Computed values

Sr5(PO4)3F (#176), absolute temperature 300 K
functional: r²SCAN
cubic force at classical thermal amplitudes (% of harmonic): 14
% of heat-carrying phonon scattering from 4ph processes: 19
percentage of κ_lat carried by phonon coherences: 35

cubic Sc2O3, absolute temperature 600 K
functional: r²SCAN
cubic force at classical thermal amplitudes (% of harmonic): 19
% of heat-carrying phonon scattering from 4ph processes: 4
percentage of κ_lat carried by phonon coherences: 22